When CrSSeZn (space group Cm) is calculated with MACE-MPA-0 (machine-learned potential) (remark: not the ground state; doubtful), the unit cell volume (Z = 2) is 180.7 Å³.
We ran r2SCAN on LiMgN₄Ta₂ (space group I4̄m2) and found that its unit cell volume (16 atoms) is 159.7 Å³ and its volume per atom is 9.980 Å³.
We ran PBEsol on Hg₁₃La₃ (space group Amm2) and found that its unit cell volume is 790.7 Å³ and its number of atoms in the cell is 32.
We ran r2SCAN on MgS₄Zn₃ (space group R3m) and found that its unit cell volume (hexagonal axes) is 487.5 Å³, its number of atoms in the cell is 24 and its volume per atom is 20.31 Å³.
When niobium ditelluride (NbTe₂) (space group P6₃/mmc) is calculated with PBE+D3(BJ), the unit cell volume (6 atoms) is 149.5 Å³.
We ran PBEsol+U on GeLi₂Te₄Zn (space group I4̄2m) and found that its unit cell volume is 459.4 Å³ and its number of atoms in the cell is 16.
When CaB6 (space group Pm-3m) is calculated with r2SCAN+rVV10, the unit cell volume (Z = 1) is 70.49 Å³.
When AgCo (space group P2/m) is calculated with PBEsol, the unit cell volume (8 atoms) is 109.4 Å³ and the volume per atom is 13.67 Å³.
When Ge₄NiPd₂ (space group R3̄m) is calculated with r2SCAN, the unit cell volume (hexagonal axes) is 344.4 Å³ and the number of atoms in the cell is 21.
We ran PBEsol on AlGa₂InO₆ (space group C2/c) and found that its unit cell volume is 442.0 Å³ and its number of formula units Z is 4.
When Cu₃NiO₁₄V₄ (space group P1) is calculated with HSE06, the unit cell volume is 295.8 Å³ and the number of atoms in the cell is 22.
We ran LDA on Ge₃Pb₄Sn (space group Pmm2) and found that its unit cell volume (8 atoms) is 256.0 Å³.